C₂H₄N₈O₂Zn [C2/c]
functional: r2SCAN+rVV10
Cv(50 K): 39 J/(mol K)
Cv(100 K): 90 J/(mol K)
Cv(200 K): 151 J/(mol K)
Cv(298 K): 199 J/(mol K)
Cv(600 K): 299 J/(mol K)
Cv(1000 K): 355 J/(mol K)

Zr6Cr3NiIr2 [Cmmm]
functional: PBEsol+DMFT
linear specific heat coefficient γ: 52.72 mJ/(mol K²)

Pd1 Rh1 Sc1 Zn1 [F4̄3m]
functional: r²SCAN
ΔE_hull: 7 meV/atom
cohesive energy: 4.59 eV/atom
N(EF): 0.45 per eV per atom
γ_bare: 4.20 mJ/(mol K²)
volumetric mass density: 8.76 g/cc

Pd₂Al (Pd → Ag substitution at 3 of 16 Pd sites)
functional: r²SCAN
volume change on formation from the elements: -5.56 %
formation enthalpy ΔHf: -0.724 eV/atom
energy above competing phases: 0.033 eV/atom